Calculated properties

With HSE06+D3(BJ), we obtain for S₃Sn₂Te (C2/m, No. 12) a conventional cell volume of 588.4 Å³ and a number of formula units Z of 4.

With DFT-r2SCAN, we obtain for Hf₆MnOs₅ (Immm, No. 71) a conventional cell volume of 404.2 Å³, a number of formula units Z of 2 and a volume per atom of 16.84 Å³.